First-principles data

PET-OMat-S (machine-learned potential) gives Mn₂AlO₄ (space group Imma) a unit-cell volume (Z = 4) of 305.4 Å³. DFT-r2SCAN gives USn₃ (space group Pm3̄m) a unit-cell volume of 102.0 Å³, a number of atoms in the cell of 4 and a volume per atom of 25.50 Å³. r2SCAN+rVV10 predicts that TlPb₈O₄Br₉ (space group P4/n) has a unit-cell volume (44 atoms) of 1235 Å³. DFT-r2SCAN predicts that RbKTl2Ag4Te4 (space group C2/m) has a unit-cell volume of 761.9 Å³ and a number of atoms in the cell of 24. PET-OMat-S (machine-learned potential) gives ε-Ti2N (space group P42/mnm) a unit-cell volume of 74.65 Å³ and a number of formula units Z of 2. rigid-ion Morse (force field) predicts that quartz-type germanium dioxide has a unit-cell volume of 149.6 Å³, a number of formula units Z of 3 and a volume per atom of 16.63 Å³. DFT-PBEsol gives HfIr₇ (space group Fm3̄m) a unit-cell volume (32 atoms) of 465.6 Å³. r2SCAN+rVV10 gives Mg(H₂PO₄)₂·4H₂O (space group P1̄) a unit-cell volume of 460.1 Å³, a number of formula units Z of 2 and a volume per atom of 8.520 Å³.